Calculated properties

Zr4CO (Pnc2) was studied in DFT-r2SCAN, where its volume equals 16.4 Å^3/atom. Within SCAN, KIrTe2 (P63/mmc) is found to have a calculated energy band gap of 1.00 eV. Within r2SCAN+rVV10, C16H20Gd2O20S2 (P-1) is found to have an elastic constant C45 of 2.3 GPa, an elastic constant C46 of 1.6 GPa and an elastic constant C56 of 0.4 GPa. IrRhZn4Si2 (P-6m2) was studied in DFT-PBEsol, where its lowest zone-center optical phonon frequency (negative if imaginary) equals 75.97 1/cm, its e-ph resistivity at room temperature (I ∥ ab) equals 9.572 μΩ·cm, its c-axis resistivity due to electron-phonon scattering at room temperature equals 63.24 μΩ·cm, its e-ph coupling constant equals 0.344 and its electron mean free path at room temperature equals 12.83 nm. NbW3 (Fm-3m) was studied in DFT-r2SCAN, where its E_f equals -0.06 eV per atom. Cd3 Mg12 Pb1 Te16 (I-43m) was studied in HSEsol, where its net magnetic moment μ equals 0.00 Bohr magnetons per atom. Ca1 O6 Sr5 (C2/m) was studied in DFT-r2SCAN, where its electron effective mass equals 0.53 m₀. Within r2SCAN+rVV10, C16H16N4O3 (P-1) is found to have a convex hull distance ΔE_hull of 246 meV atom⁻¹, an energy of cohesion of 4.97 eV per atom and a mass density of 1.42 g/cm3. Within DFT-r2SCAN, yttria (R-3c) is found to have a specific isochoric heat capacity cv at T = 298 K of 0.450 J g⁻¹ K⁻¹. BaAu2GaGe (P4/nmm) was studied in DFT-r2SCAN, where its calculated fundamental gap including spin–orbit effects equals 0.00 eV. Within r2SCAN+rVV10, Br8 Ge2 Pu1 Rb1 (P-1) is found to have a first-neighbor distance r(Ge–Br) of 2.45 Å, a first-neighbor distance r(Pu–Br) of 2.85 Å and a first-neighbor distance r(Rb–Br) of 3.30 Å. Within DFT-r2SCAN, In1 Ni1 Sr1 (Pnma) is found to have a small-sphere absorption in water over the 400–700 nm range of 24 μm²/μm³ and a small-sphere absorption in water over the 700–1350 nm range of 6.2 μm²/μm³.